Simulation summary

Q: What does r²SCAN+rVV10 give for BaLaCuTe3 (No. 63)?
A: The electron occupation of the 5p subshell per barium atom is 6.0, the DOS-weighted average of E − E_VBM over occupied Ba 5p states is -13.41 eV, the electron occupation of the 5d subshell per lanthanum atom is 2.0, the electron occupation of the 4f subshell per lanthanum atom is 0.2, the DOS-weighted average of E − E_VBM over occupied La 4f states is -1.22 eV and the electron occupation of the 3d subshell per copper atom is 9.8.

Q: What does HSE06 give for Li2Ag4P6O18·2H2O (P-1)?
A: The calculated smallest direct gap is 4.35 eV and the calculated energy gap including spin-orbit interaction is 4.27 eV.

Q: What does r2SCAN give for NaInO2 (No. 166)?
A: The formation energy from the elements is -1.88 eV per atom.

Task: estimate the r²SCAN+rVV10 result for Sr2MgBi2 (Cmc21).
Answer: rms vibrational amplitude of Bi in the a direction at 298 K 0.097 Å, rms displacement u_rms of Bi along [010] at T = 298 K 0.114 Å and root-mean-square displacement of bismuth along the c axis at 298 K 0.145 Å

Task: estimate the HSE06 result for Hf_{Si} in HfSnSi2O7 (No. 5).
Answer: (0/2-) CTL above the VBM 3.11 eV and (0/2-) CTL below the CBM 1.05 eV

Task: estimate the PBEsol result for MgCdGa4O8 (F-43m).
Answer: electron effective mass 0.24 m0

Task: estimate the r²SCAN+rVV10 result for a-Zn0.46In0.31Zr0.23Ox (remark: a learned potential made the glass; this method failed its lab check; its conductivities tend to be low).
Answer: κ_AF(100 K) 0.478 W/(m·K), κ_AF(150 K) 0.637 W/(m·K), κ_AF(200 K) 0.746 W/(m·K), κ_AF(250 K) 0.820 W/(m·K), κ_AF(400 K) 0.932 W/(m·K) and κ_AF(500 K) 0.964 W/(m·K)

Q: What does HSE06 give for Fe6O7F5 (No. 6)?
A: The calculated bandgap is 1.78 eV.

Task: estimate the r²SCAN+rVV10 result for CsCeSnSe3 (P21/m).
Answer: average Bader volume per Cs atom 39.2 Å³, average Bader volume per Ce atom 21.4 Å³, average Bader volume per Sn atom 25.8 Å³ and average Bader volume per Se atom 40.3 Å³

Experimentally, PuSe (Fm-3m) has a bulk modulus of 98 GPa.
Q: What does r2SCAN give for PuSe (R-3m)?
A: The bulk modulus B is 64 GPa.

Q: What does rVV10 give for TlSnGaF6 (No. 143)?
A: The Voigt–Reuss–Hill shear modulus is 11.93 GPa, the polycrystalline Young's modulus (Hill) is 30.28 GPa, the elastic tensor component C11 is 56.30 GPa, the elastic tensor component C12 is 33.38 GPa and the elastic tensor component C13 is 12.17 GPa.

Task: estimate the r2SCAN result for Sr2MgReO6 (No. 12).
Answer: absolute value of the nuclear quadrupole coupling constant of magnesium 0.380 MHz, highest ν_NQR(Mg) 0.111 MHz, electric field gradient V_zz at Re 5.47 ×10²¹ V/m², EFG asymmetry parameter η at the Re site 0.79, absolute value of the nuclear quadrupole coupling constant of rhenium 256 MHz and highest ν_NQR(Re) 70.2 MHz

Q: What does r²SCAN+U give for FeTiO3F (No. 9)?
A: The maximum altermagnetic splitting ΔE_max is 0.68 eV, the average altermagnetic spin splitting is 0.117 eV and the energy of the lowest non-altermagnetic order relative to the lowest altermagnetic order is 17.9 meV per magnetic atom.

Task: estimate the DD-RSH-CAM result for S_{F} in LiBeN2H5F4 (No. 33) (Wyckoff position 4a (0.2, 0.89, 0.8)) (remark: further charges may be stable).
Answer: (+/-) CTL above the VBM 5.48 eV and (+/-) CTL below the CBM 5.70 eV

Q: What does PBEsol give for AgLaPt2Al2 (No. 164)?
A: The mean atomic volume is 18.8 Å³/atom.

Q: What does r²SCAN+rVV10 with HSE06 band edges give for a vanadium-on-Pt substitution in alpha-PtO2 (No. 186) (reservoirs: phases into which the host would decompose)?
A: The formation energy in the +1 charge state with the Fermi level at the valence band maximum is 0.64 eV, the formation energy in the 0 charge state with the Fermi level at the valence band maximum is 1.59 eV and the formation energy in the -1 charge state with the Fermi level at the valence band maximum is 3.57 eV.

Q: What does HSE06 give for the (Cu_{Ga}–V_{As}) defect complex in cubic GaAs (remark: the host may rearrange around Cu_Ga–v_As(-3); shallow levels aren't counted)?
A: The minimum stable defect charge q is -3 e.

Task: estimate the r²SCAN+rVV10 result for TaP(001)/TaN(10-10) (P-6m2).
Answer: shortest interatomic distance across the interface 2.03 Å

Q: What does r²SCAN+rVV10 give for a-Ge0.5Te0.3Sn0.15Sb0.05 (remark: a learned potential made the glass; this method failed its lab check; its conductivities tend to be low)?
A: The κ_AF(100 K) is 0.177 W/(m·K), the κ_AF(150 K) is 0.187 W/(m·K), the κ_AF(200 K) is 0.191 W/(m·K), the κ_AF(250 K) is 0.193 W/(m·K), the κ_AF(400 K) is 0.195 W/(m·K) and the κ_AF(500 K) is 0.196 W/(m·K).

Q: What does PBEsol give for FeCo8 (No. 139) (+1.6% axial strain in the [100] direction)?
A: The D(E) averaged from about 0.2 eV below to about 0.2 eV above E_F is 1.056 states/eV per atom, the spin polarization P close to the Fermi level is -69.70 %, the largest on-site spin moment is 2.557 μ_B, the total energy per atom referenced to zero strain is 2.199 meV/atom and the uniaxial tensile stress (negative in compression) is 4.182 GPa.

Task: estimate the r²SCAN + spin-orbit coupling result for negative charge carriers (e⁻) in half-Heusler MgCuSb (remark: The undoped crystal's own electrons and holes change the coefficient by 10 μV/K or more up to 10²¹ per cm³ at 300 K, up to 10²¹ at 600 K and up to 10²¹ at 900 K, and the second set's often at heavier doping and lower temperature too. Those values hang on the overlap, and on giving electrons and holes the same relaxation time. r2SCAN can close a real gap. HSE06 gives these bands no gap).
Answer: thermopower at 900 K for a doping level of 1e+18 cm⁻³ 0 uV/K, thermopower at 900 K for a doping level of 1e+19 cm⁻³ 0 uV/K, thermopower at 900 K for a doping level of 1e+20 cm⁻³ -3 uV/K and thermopower at 900 K for a doping level of 1e+21 cm⁻³ -30 uV/K

Q: What does HSE06 give for ErBe3P3 (No. 148) (remark: 4f levels left out)?
A: The calculated smallest direct gap is 1.69 eV.

Task: estimate the r2SCAN result for YRh2Si2 (No. 129).
Answer: optical absorption per unit volume of a small spherical particle in water between 400 and 700 nm 21 μm²/μm³ and optical absorption per unit volume of a small spherical particle in water between 700 and 1350 nm 6.5 μm²/μm³

Task: estimate the r²SCAN+rVV10 result for Ca2CuAuN (P4/mmm).
Answer: mean atomic volume 18.1 Å³/atom

Q: What does r2SCAN give for a (100)-oriented Ni3IrAs3Se5 surface (No. 1)?
A: The surface energy γ is 0.55 J/m².

Q: What does r2SCAN give for La2CoGa4Sn2 (I4/mmm)?
A: The d ln M/d ln V is 4.14 and the hydrostatic bulk modulus is 69.4 GPa.

Q: What does r2SCAN give for Nb5Si (No. 65)?
A: The Fermi-level density of states is 0.72 per eV per atom.

Task: estimate the r²SCAN with HSE06 band edges result for O_{i} in 2H-CuScO2 (No. 194).
Answer: number of unpaired spins in charge state +1 1, number of unpaired spins in charge state 0 2, number of unpaired spins in charge state -1 1 and number of unpaired spins in charge state -2 0.00

Q: What does r2SCAN give for Mg2GdAg (I4/mmm) (at 3 GPa)?
A: The magnetic moment is 0.00 μ_B/atom.

Task: estimate the r²SCAN+rVV10 result for TaNi2Te2 (No. 62).
Answer: real relative permittivity (n² − k²) at 633 nm 6.0 and imaginary part of the relative permittivity at 633 nm 16

Task: estimate the r2SCAN result for ScIrPtSn (No. 216).
Answer: optical absorption per unit volume of a small spherical particle in water between 400 and 700 nm 16 μm²/μm³ and optical absorption per unit volume of a small spherical particle in water between 700 and 1350 nm 8.0 μm²/μm³

Q: What does PBE0 give for Ba2Te7O16 (No. 5)?
A: The magnetic moment is 0.00 μ_B/atom.